crystal & space group & system & functional & bulk modulus B [GPa] \\
\hline
W$_2$CoNi & Pmmm & - & SevenNet-0 (machine-learned potential) & 254 \\
Gd$_2$IrIn$_8$ & P4/mmm & - & r²SCAN & 72 \\
KZnAs & P6$_3$/mmc & - & PBEsol & 35 \\
LiMg$_7$ & P-6m2 & - & PET-OMAD-S (machine-learned potential) & 33 \\
ZrTiN & Pmn21 & - & PET-OMat-S (machine-learned potential) & 178 \\
Cs$_2$GeF$_6$ & Fm-3m & - & r²SCAN & 19 \\
orthorhombic CsAgCl$_2$ & - & - & r²SCAN & 22 \\
GaInBP$_3$ & P3m1 & - & PBEsol & 87 \\
ScInN2 & R-3m & +3.6% shear strain between [0001] and [1-100] & PBEsol & 195 \\
LiBO$_2$ & Pna2$_1$ & - & r²SCAN & 169 \\
HgNiMn$_2$O$_6$ & R-3 & - & PBE & 147 \\
BaSr$_3$BiSb & Imm2 & - & SevenNet-0 (machine-learned potential) & 22 \\